Calculated properties

compound  space group  case  functional  remark  result
zinc-blende ZnTe(110)/monoclinic TiS$_{3}$(001) junction  -  -  r²SCAN+rVV10  -  work of separation W$_{sep}$ 0.23 J/m2; smallest cross-interface atomic separation 3.70 Å; interfacial dipole shift -0.06 eV
SrAuTeO$_{6}$  C2, No. 5  -  DFT (r2SCAN)  -  elastic constant C$_{11}$ 191 GPa; elastic constant C$_{12}$ 96.3 GPa; elastic constant C$_{13}$ 56.1 GPa; elastic constant C$_{22}$ 205 GPa; elastic constant C$_{23}$ 57.4 GPa; elastic constant C$_{33}$ 99.2 GPa
ordered Sn$_{0.1875}$Si$_{0.8125}$  Pm, No. 6  substitutional bismuth on the tin site (site 2 of 3), site fraction 1/6  DFT-PBEsol  -  ΔE$_{sub}$ 0.8 eV
TaVSi$_{2}$P$_{2}$  P4mm, No. 99  -  AM05  -  DOS within ~0.2 eV of E$_{F}$ 0.260 states/eV per atom
InSe3  P1  -  DFT (r2SCAN)  -  powder SHG coefficient 70.0 pm/V; largest second-harmonic generation d coefficient for all-parallel polarisations 113 pm/V; Miller's delta 0.164 pm/V
NaTlZnF6  P-31c  -  DFT (r2SCAN)  -  distance to the convex hull 34 meV atom⁻¹; E$_{coh}$ 3.51 eV atom⁻¹; ρ 5.39 g cm⁻³; ΔH$_{f}$ (incl. SOC) -2.399 eV atom⁻¹
Ga$_{3}$In$_{2}$As$_{4}$Sb  Imm2, No. 44  -  DFT-PBEsol  without LO-TO splitting  highest optical phonon frequency at Γ 250 cm^-1
AlN/In0.125Al0.75Ga0.125N on In0.0625Al0.9375N(0001)  -  -  HSE06 with spin–orbit coupling  -  conduction band offset ΔE$_{c}$ (positive if lower in AlN) -0.972 eV; calculated band gap E$_{g}$ of AlN 5.447 eV; calculated band gap E$_{g}$ of In$_{0.125}$Al$_{0.75}$Ga$_{0.125}$N 4.122 eV
Zn$_{0.125}$Ni$_{0.875}$O  Fm$\bar{3}$m, No. 225  randomly mixed alloy  r²SCAN+U  -  ΔH$_{mix}$ 2.8 meV atom⁻¹; Ω (regular solution model) 0.051 eV per shared site; net magnetic spin moment μ$_{spin}$ 0.00 μB/atom; ρ 6.80 g cm⁻³; deviation from Vegard's law, (V − V$_{Vegard}$)/V$_{Vegard}$ 0.0 %
Sc$_{3}$ZnN  Pm$\bar{3}$m, No. 221  -  DFT-PBEsol  -  net magnetization 0.0 μB/atom
La$_{2}$CoPdGe$_{4}$Si$_{2}$  P4mm, No. 99  1/1 superlattice  hybrid DFT (HSE06)  -  DOS within ~0.4 eV of E$_{F}$ 0.282 states/eV per atom
Ag$_{2}$Ga$_{2}$Te$_{3}$Se  C2, No. 5  substitutional fluorine on the selenium site, under the most favorable growth conditions for the defect  r²SCAN+rVV10 with HSE06 band edges  -  E$_{form}$ at the VBM (q = +1) 1.14 eV; E$_{form}$ at the VBM (q = 0) 2.19 eV; E$_{form}$ at the VBM (q = -1) 2.59 eV
zirconium disulfide (ZrS$_{2}$)  R$\bar{3}$m, No. 166  sulfur vacancy defect, Wyckoff 6c, x = 0, y = 0, z = 0.21, in the chemical potential limit that most favors the defect  r²SCAN+rVV10 with HSE06 band edges  further charges may be stable  formation energy for E$_{F}$ in the middle of the band gap 1.02 eV
η′-Cu$_{6}$Sn$_{5}$(100)/cubic MgTe$_{2}$(110) junction  -  -  r²SCAN+rVV10  -  smallest cross-interface atomic separation 2.56 Å; interfacial dipole shift 0.07 eV
MnRhSi  Ima2, No. 46  -  DFT (r2SCAN)  -  Mn 3d orbital occupancy per atom 5.6; occupied Mn 3d band center relative to the Fermi level -3.11 eV; Rh 4d orbital occupancy per atom 8.4; occupied Rh 4d band center relative to the Fermi level -3.37 eV; Si 3p orbital occupancy per atom 3.0; occupied Si 3p band center relative to the Fermi level -4.24 eV
ordered Hf$_{1.5}$Zr$_{0.5}$Pt  P4mm, No. 99  -  DFT (r2SCAN)  -  nearest-neighbour Hf–Pt distance 2.85 Å; nearest-neighbour Zr–Pt distance 2.91 Å
olivine-type Mg2SiS4  Pnma  interstitial S  r²SCAN with HSE06 band edges  -  0–0 transition energy for hole capture starting from charge state -2 2.76 eV; lattice reorganization energy λ (h⁺ capture, initial q = -2) 0.88 eV; PL peak position for radiative hole capture by the -2 charge state 1.88 eV; PL FWHM (300 K, hole capture, initial charge -2) 0.53 eV
ScAl$_{3}$C$_{3}$  P6$_{3}$/mmc, No. 194  -  DFT (r2SCAN)  -  net magnetization 0.0 μB/atom
tetragonal Fe$_{2}$B(001)/rhombohedral BaSiF$_{6}$(10$\bar{1}$0)  -  -  r²SCAN+rVV10 with HSE06 band edges  this method failed a lab check: a barrier's change between two metals on one substrate  Schottky barrier to the conduction band 3.82 eV; Schottky barrier to the valence band 6.49 eV
TlVTeO$_{6}$  P312, No. 149  -  DFT (r2SCAN)  -  calculated smallest direct band-gap energy E$_{g}$,dir 0.49 eV; calculated E$_{gap}$ with SO coupling 0.49 eV
Ga$_{2}$AlP$_{2}$As  P$\bar{3}$m1, No. 164  -  DFT-PBEsol  -  ρ 4.922 g cm⁻³; mean nearest-neighbor separation 2.547 Å; lattice parameter a 3.601 Å; c-axis lattice parameter 9.112 Å; average of the 6 shortest interatomic distances from the Ga site 2.597 Å
RaPdCl$_{6}$  R$\bar{3}$m, No. 166  -  r²SCAN with spin–orbit coupling  -  spin splitting ΔE$_{VB}$ 0.00 meV; VB spin-splitting coefficient α 0.00 eV Å; energy separation of the spin-split conduction bands 0.00 meV; linear spin-splitting coefficient of the conduction band 0.00 eV Å
orthorhombic TiNiSi  -  -  PET-OMAD-S (machine-learned potential)  -  shear modulus (VRH average) 104.1 GPa; isotropic Young's modulus in the Voigt–Reuss–Hill (VRH) scheme 260.0 GPa; isotropic Poisson ratio (VRH) 0.248; polycrystalline longitudinal elastic wave velocity v$_{l}$ 7.312 km/s; polycrystalline transverse sound velocity 4.230 km/s; Debye characteristic temperature from elastic data 597.5 K
lead carbonate (PbCO$_{3}$)  Pmmn, No. 59  at 2 GPa  r²SCAN+rVV10  doubtful  hole effective mass (harmonic mean over directions) 2.586 m0
Y$_{3}$AgIn$_{5}$  P$\bar{6}$2m, No. 189  -  DFT (r2SCAN)  metallic, and in good metals electrons carry most of the heat  K/μ 2.16; compressional wave velocity 3.95 km/s; shear wave velocity 2.11 km/s; mean sound speed 2.36 km/s; Debye characteristic temperature 241 K; amorphous limit of the lattice thermal conductivity 0.54 W/(m K)
ZnScGaO4  R3m  -  DFT (r2SCAN)  -  E$_{form}$ -2.6 eV atom⁻¹
scandium polonide (ScPo)  P6$_{3}$/mmc, No. 194  (10$\bar{1}$1) slab  DFT (r2SCAN)  -  surface energy per unit area 0.6 J/m2
V2P2O7  C2/m  -  r²SCAN+U  -  hole effective mass at 22° from the c* axis 13 m0; hole eff. mass (b direction) 43 m0
FrLuSe$_{2}$  P6$_{3}$/mmc, No. 194  -  DD-r²SCANH  -  calculated band-gap energy 3.3 eV
TiGeSi  Cmcm  -  DFT (r2SCAN)  -  net magnetization 0.0 μB/atom
Fr3KCd2F9  P-3m1  -  DFT (r2SCAN)  -  EFG tensor eigenvalue V$_{zz}$ for K -1.23 ×10²¹ V/m²; (V$_{xx}$ − V$_{yy}$)/V$_{zz}$ at the K site 0.00; magnitude of e²qQ/h at the K site 1.79 MHz; highest zero-field quadrupole resonance frequency of the K nuclei 0.897 MHz; EFG tensor eigenvalue V$_{zz}$ for Cd 1.36 ×10²¹ V/m²; (V$_{xx}$ − V$_{yy}$)/V$_{zz}$ at the Cd site 0.00
Co2FeSi  Fm-3m  (211) surface  DFT (r2SCAN)  -  surface energy per unit area 2.7 J/m2